Simulation summary

| crystal | space group | theory | remark | result |
|---|---|---|---|---|
| orthorhombic LiBiO3 | #56 | HSE06 | - | volume of the conventional unit cell 465.2 Å³; number of atoms in the cell 40; volume per atom 11.63 Å³ |
| trigonal AlMoN2 | #164 | PBEsol | - | volume of the conventional unit cell (Z = 1) 36.39 Å³ |
| orthorhombic GaSbO4 | #65 | r²SCAN+U | - | volume of the conventional unit cell (12 atoms) 129.2 Å³ |
| δ-Al3Ni2 | - | AM05 | - | volume of the conventional unit cell (Z = 1) 67.66 Å³ |
| Ti3CN2 | P21/m | LDA | - | volume of the conventional unit cell (12 atoms) 111.1 Å³; volume per atom 9.261 Å³ |
| monoclinic In5GaAs2P2Sb2 | #5 | N12 | - | volume of the conventional unit cell 672.9 Å³; number of atoms in the cell 24; volume per atom 28.04 Å³ |
| RuCo5Ni | R3m | PET-OMat-S (machine-learned potential) | - | volume of the conventional unit cell (hexagonal axes, 21 atoms) 240.0 Å³ |
| rhombohedral ZrSiC2 | #160 | LDA | - | volume of the conventional unit cell (hexagonal axes) 154.5 Å³; number of atoms in the cell 12; volume per atom 12.88 Å³ |
| cubic HfNb3Co8Al4 | #221 | r2SCAN | - | volume of the conventional unit cell (Z = 1) 211.5 Å³; volume per atom 13.22 Å³ |
| Gd6PoO12 | R-3 | r2SCAN | - | volume of the conventional unit cell (hexagonal axes) 829.4 Å³; number of formula units Z 3 |
| orthorhombic Ni2SiGe | #26 | PBEsol | - | volume of the conventional unit cell 99.69 Å³; number of formula units Z 2 |
| orthorhombic TiHfZrNbO8 | #47 | MACE-MPA-0 (machine-learned potential) | - | volume of the conventional unit cell (12 atoms) 147.6 Å³ |
| B7C6N7 | R3m | r2SCAN | - | volume of the conventional unit cell (hexagonal axes, Z = 3) 349.8 Å³; volume per atom 5.830 Å³ |
| monoclinic Cu4In3AlO8 | #10 | PBEsol | - | volume of the conventional unit cell 203.4 Å³; number of formula units Z 1 |
| Li2Ca2Ta3O10 | I4/mmm | r2SCAN | - | volume of the conventional unit cell (Z = 2) 408.0 Å³ |
| trigonal La6ThTi4TcSb6O36 | #150 | r2SCAN | - | volume of the conventional unit cell 758.2 Å³; number of atoms in the cell 54; volume per atom 14.04 Å³ |
| D022 VNi3 | #139 | PBEsol | - | volume of the conventional unit cell (Z = 2) 86.11 Å³ |
| orthorhombic AgSn2Sb3 | #71 | r2SCAN | - | volume of the conventional unit cell 324.1 Å³; number of formula units Z 2 |
| rhombohedral UHfZr2C4 | #160 | r2SCAN | - | volume of the conventional unit cell (hexagonal axes) 325.4 Å³; number of formula units Z 3 |
| orthorhombic FeCuPt3Pd4 | #42 | r2SCAN | - | volume of the conventional unit cell 522.0 Å³; number of formula units Z 4 |
| B1 CdTe | - | r2SCAN | - | volume of the conventional unit cell (Z = 4) 225.5 Å³ |
| Mn3Pt | Pm-3m | PBEsol | not the ground state | volume of the conventional unit cell (4 atoms) 46.34 Å³ |
| orthorhombic GeSc2Se2Te2 | #44 | LDA | - | volume of the conventional unit cell (14 atoms) 346.8 Å³ |
| trigonal VMoN2 | #164 | r2SCAN | doubtful: the cell's symmetry or starting geometry may have kept it from a lower structure | volume of the conventional unit cell 37.09 Å³; number of formula units Z 1 |
| tetragonal RbKGa2O4 | #82 | HSE06 | - | volume of the conventional unit cell 254.1 Å³; number of formula units Z 2 |
| orthorhombic BaAu2ZnIn | #22 | PBEsol | - | volume of the conventional unit cell (Z = 4) 477.5 Å³; volume per atom 23.88 Å³ |
| monoclinic Cu4TaNb3O12 | #5 | MACE-MPA-0 (machine-learned potential) | - | volume of the conventional unit cell 584.8 Å³; number of formula units Z 2 |
| hexagonal MoBP | #194 | r2SCAN | - | volume of the conventional unit cell 67.80 Å³; number of formula units Z 2 |
| trigonal GaGeO3 | #162 | HSE06 | - | volume of the conventional unit cell 124.5 Å³; number of formula units Z 2 |
| tetragonal Ti2CrCo | #123 | MACE-MPA-0 (machine-learned potential) | - | volume of the conventional unit cell 53.51 Å³; number of atoms in the cell 4 |
| Tl2O | Immm | r2SCAN | - | volume of the conventional unit cell 166.4 Å³; number of formula units Z 2; volume per atom 27.73 Å³ |
| tetragonal Ag5AlF8 | #82 | r2SCAN | - | volume of the conventional unit cell (28 atoms) 447.4 Å³ |